Simulation summary

Task: estimate the vdW-DF-cx result for MgSnTe2 in P4/mmm.
Answer: ρ_calc 5.69 g cm⁻³ and total DOS at the Fermi energy 0.08 per eV per atom

Task: estimate the r²SCAN+rVV10 result for Cs2GeXeF6 in I4/mmm, no. 139.
Answer: ρ_calc 4.46 g cm⁻³, energy relative to competing phases 36 meV atom⁻¹ and cohesive energy (E_coh) 3.83 eV atom⁻¹

Q: What does r2SCAN meta-GGA give for the sodium zinc phosphide NaZnP in P63/mmc, no. 194?
A: The ρ_calc is 3.32 g cm⁻³, the energy relative to competing phases is -104 meV atom⁻¹ and the cohesive energy (E_coh) is 2.53 eV atom⁻¹.

Q: What does r2SCAN meta-GGA give for Li3InAl4Te8 in P-4?
A: The ρ_calc is 4.03 g cm⁻³, the energy relative to competing phases is 74 meV atom⁻¹ and the cohesive energy (E_coh) is 3.16 eV atom⁻¹.

Task: estimate the r2SCAN meta-GGA result for Zr3Nb6Ge2C7 in P-3m1, no. 164.
Answer: ρ_calc 7.43 g cm⁻³, energy relative to competing phases 24 meV atom⁻¹, cohesive energy (E_coh) 7.23 eV atom⁻¹ and total DOS at the Fermi energy 0.34 per eV per atom

Task: estimate the r2SCAN meta-GGA result for the potassium iridium tin antimonide KIr2SnSb in P4/nmm, no. 129.
Answer: ρ_calc 8.58 g cm⁻³, energy relative to competing phases 100 meV atom⁻¹, cohesive energy (E_coh) 4.43 eV atom⁻¹ and total DOS at the Fermi energy 0.28 per eV per atom

Task: estimate the DFT-LDA result for half-Heusler NbIrSn.
Answer: ρ_calc 11.65 g cm⁻³

Task: estimate the DFT (PBE) result for Nb5S in Amm2.
Answer: ρ_calc 7.88 g cm⁻³, energy relative to competing phases 46 meV atom⁻¹, cohesive energy (E_coh) 6.64 eV atom⁻¹ and total DOS at the Fermi energy 1.04 per eV per atom

Q: What does r2SCAN meta-GGA give for Na2ZnGeS4 in I-4, no. 82?
A: The ρ_calc is 2.85 g cm⁻³, the energy relative to competing phases is 11 meV atom⁻¹ and the cohesive energy (E_coh) is 3.40 eV atom⁻¹.

Task: estimate the r²SCAN+rVV10 result for Sr4H4I3Br in Pmm2, no. 25.
Answer: ρ_calc 4.59 g cm⁻³ and cohesive energy (E_coh) 3.36 eV atom⁻¹

Task: estimate the r²SCAN+rVV10 result for the lithium barium cadmium arsenide Li2Ba4Cd3As6 in Cmcm, no. 63.
Answer: ρ_calc 5.60 g cm⁻³, energy relative to competing phases -27 meV atom⁻¹ and cohesive energy (E_coh) 3.33 eV atom⁻¹

Q: What does r2SCAN meta-GGA give for NbCoP2 in P-6m2?
A: The ρ_calc is 6.41 g cm⁻³, the cohesive energy (E_coh) is 5.25 eV atom⁻¹ and the total DOS at the Fermi energy is 0.45 per eV per atom.

Task: estimate the r²SCAN+rVV10 result for VOF in Pna21.
Answer: ρ_calc 4.49 g cm⁻³, energy relative to competing phases 58 meV atom⁻¹ and cohesive energy (E_coh) 5.84 eV atom⁻¹
Experimentally, VOF (rutile, P42/mnm) has a density of 4.41 g/cm³ (X-ray density, X-ray cell).

Task: estimate the DFT (PBE) result for Sc3Ti3Al2Ge2 in Pmm2.
Answer: ρ_calc 4.31 g cm⁻³, energy relative to competing phases 44 meV atom⁻¹, cohesive energy (E_coh) 4.82 eV atom⁻¹ and total DOS at the Fermi energy 0.78 per eV per atom

Task: estimate the r²SCAN+D4 result for (SO2)(SOF2) in P-1.
Answer: ρ_calc 2.08 g cm⁻³

Task: estimate the r2SCAN meta-GGA result for the tantalum vanadium boride TaV2B6 in P6/mmm, no. 191.
Answer: ρ_calc 7.81 g cm⁻³, cohesive energy (E_coh) 6.79 eV atom⁻¹ and total DOS at the Fermi energy 0.36 per eV per atom

Task: estimate the DFT (PBEsol) result for the strontium gallium phosphide SrGa7P in I4mm, no. 107.
Answer: ρ_calc 5.76 g cm⁻³ and total DOS at the Fermi energy 0.37 per eV per atom

Q: What does r2SCAN meta-GGA give for the nickel copper aluminum silicide NiCuAl2Si2 in R3m, no. 160?
A: The ρ_calc is 4.56 g cm⁻³, the energy relative to competing phases is 0 meV atom⁻¹, the cohesive energy (E_coh) is 4.52 eV atom⁻¹ and the total DOS at the Fermi energy is 0.17 per eV per atom.

Q: What does r2SCAN meta-GGA give for the Eu-Rh-Ga compound EuRhGa2 in Cmcm, no. 63?
A: The ρ_calc is 8.27 g cm⁻³, the cohesive energy (E_coh) is 4.03 eV atom⁻¹ and the total DOS at the Fermi energy is 0.75 per eV per atom.

Task: estimate the r2SCAN meta-GGA result for the magnesium aluminum boride Mg2AlB6 in P6/mmm, no. 191.
Answer: ρ_calc 2.84 g cm⁻³, energy relative to competing phases -1 meV atom⁻¹, cohesive energy (E_coh) 5.09 eV atom⁻¹ and total DOS at the Fermi energy 0.15 per eV per atom

Task: estimate the r²SCAN+rVV10 result for Mg3O2(OH)2 in P-3m1, no. 164.
Answer: ρ_calc 3.03 g cm⁻³, energy relative to competing phases 18 meV atom⁻¹ and cohesive energy (E_coh) 4.78 eV atom⁻¹

Task: estimate the DFT (PBE) result for the hafnium zirconium niobium telluride HfZrNb2Te2 in P4mm, no. 99.
Answer: ρ_calc 8.08 g cm⁻³, energy relative to competing phases 51 meV atom⁻¹, cohesive energy (E_coh) 5.72 eV atom⁻¹ and total DOS at the Fermi energy 0.81 per eV per atom

Task: estimate the DFT (PBEsol) result for the Ti-Ru-Al compound Ti2RuAl in P4/mmm, no. 123.
Answer: ρ_calc 6.237 g cm⁻³, mean NN distance 2.660 Å, a-axis length 3.114 Å, lattice parameter c 6.145 Å and Al-site bond length averaged over the 8 nearest neighbours 2.738 Å

Q: What does r2SCAN meta-GGA give for LiGeCl3 in R3c?
A: The ρ_calc is 2.71 g cm⁻³, the energy relative to competing phases is 72 meV atom⁻¹ and the cohesive energy (E_coh) is 3.18 eV atom⁻¹.

Task: estimate the r2SCAN meta-GGA result for LaMnSiN3 in Cm, no. 8.
Answer: ρ_calc 5.53 g cm⁻³, energy relative to competing phases 118 meV atom⁻¹ and cohesive energy (E_coh) 5.54 eV atom⁻¹

Task: estimate the r2SCAN meta-GGA result for the niobium vanadium oxide Nb2V4O13 in Cm, no. 8.
Answer: ρ_calc 4.24 g cm⁻³, energy relative to competing phases 35 meV atom⁻¹, cohesive energy (E_coh) 6.30 eV atom⁻¹ and total DOS at the Fermi energy 0.13 per eV per atom

Task: estimate the r2SCAN meta-GGA result for the Y-Mn-Co compound Y2MnCo2 in Immm, no. 71.
Answer: ρ_calc 6.18 g cm⁻³, cohesive energy (E_coh) 4.27 eV atom⁻¹ and total DOS at the Fermi energy 0.50 per eV per atom

Task: estimate the r²SCAN+rVV10 result for the praseodymium hafnium antimonide Pr3HfSb5 in P63/mcm, no. 193.
Answer: ρ_calc 8.07 g cm⁻³, energy relative to competing phases 13 meV atom⁻¹ and total DOS at the Fermi energy 0.36 per eV per atom

Task: estimate the r2SCAN meta-GGA result for the Ti-Fe-Zn compound TiFe2Zn in I4/mmm, no. 139.
Answer: ρ_calc 7.09 g cm⁻³, cohesive energy (E_coh) 3.92 eV atom⁻¹ and total DOS at the Fermi energy 0.688 per eV per atom

Q: What does DFT (PBE) give for dipotassium hexafluorozirconate (K2ZrF6) in C2/c, no. 15?
A: The ρ_calc is 3.42 g cm⁻³, the energy relative to competing phases is 13 meV atom⁻¹ and the cohesive energy (E_coh) is 5.05 eV atom⁻¹.
When it is measured, the density is 3.48 g/cm³ (monoclinic, 293 K).

Task: estimate the r2SCAN meta-GGA result for Rb4Pb9 in I4mm.
Answer: ρ_calc 6.47 g cm⁻³, energy relative to competing phases 6 meV atom⁻¹ and cohesive energy (E_coh) 2.46 eV atom⁻¹

Task: estimate the r2SCAN meta-GGA result for SnGe4C in I-4m2, no. 119.
Answer: ρ_calc 5.652 g cm⁻³, mean NN distance 2.324 Å, a-axis length 3.846 Å, lattice parameter c 16.73 Å and C-site bond length averaged over the 4 nearest neighbours 2.188 Å